First-principles data

| Compound | Symmetry | Case | Theory | Remark | Result |
|---|---|---|---|---|---|
| orthorhombic ScMnGe | No. 62 | - | SevenNet-l3i5 (machine-learned potential) | not the ground state; without LO-TO splitting | top optical phonon 229 cm⁻¹ |
| B19 MoIr | Pmma | +1% biaxial strain in the (001) plane | vdW-DF2 | - | density of states within about 0.2 eV of the Fermi level 0.796 states/eV per atom; mean Fermi velocity 5.135 10⁵ m/s; energy relative to the unstrained cell 5.165 meV/atom; mean in-plane stress, positive in tension 5.109 GPa |
| HfB<sub>12</sub>(111) (Fm-3m) on a ZnSiO<sub>3</sub>(100) (C2/c) substrate | - | - | r2SCAN+rVV10 with HSE06 band edges | this method failed a lab check: a barrier's change between two metals on one substrate | electron barrier 1.44 eV; hole barrier 4.11 eV |
| orthorhombic Cd<sub>2</sub>UOsO<sub>8</sub> | No. 65 | - | r²SCAN | - | nearest neighbours (Os–O) 1.78 Å; nearest neighbours (U–O) 1.96 Å; nearest neighbours (Cd–O) 2.23 Å |
| tetragonal Al<sub>2</sub>MoO<sub>6</sub> | No. 136 | (100) surface, 9.0 Å thick | GGA-PBEsol | - | surface electron affinity 6.68 eV |
| monoclinic Rh<sub>3</sub>Se<sub>4</sub> | No. 12 | - | r²SCAN | - | nearest neighbours (Rh–Se) 2.43 Å |
| CaBi2Te4 | R-3m | - | r2SCAN+rVV10 | - | hydrostatic bulk modulus 29.4 GPa |
| CoSeO₃·H₂O | P2₁/c, No. 14 | - | r2SCAN+U+rVV10 | - | shear modulus 21.4 GPa; Young's modulus 53.1 GPa; Poisson ratio 0.24; density 3.92 g/cm³; hydrostatic bulk modulus 27.1 GPa; universal anisotropy index 1.8 |
| rhombohedral Cd<sub>3</sub>GeI<sub>8</sub> | No. 166 | - | vdW-DF-cx | without LO-TO splitting | top optical phonon 162 cm⁻¹ |
| orthorhombic Pd<sub>2</sub>HfSn | No. 59 | - | r²SCAN | - | nearest neighbours (Pd–Hf) 2.78 Å; nearest neighbours (Pd–Sn) 2.81 Å |
| triclinic Ca<sub>3</sub>Ga<sub>3</sub>N<sub>5</sub> | No. 2 | - | HSE | - | theoretical least direct gap 2.92 eV; theoretical band gap with spin-orbit coupling 2.92 eV |
| Si2TeS3 | Cm | - | r2SCAN+D3(BJ) | - | volume 27.8 Å³ per atom |